vdW-DF2 run on B32 GaLi, biaxially strained by -1% in the (001) plane finished: lowest optical phonon at the zone centre (negative if imaginary) = 145.9 cm⁻¹
PET-OMAD-S (machine-learned potential) run on CaC2 (space group I4/mmm, tetragonal) finished: lowest optical phonon at the zone centre (negative if imaginary) = 222.1 cm⁻¹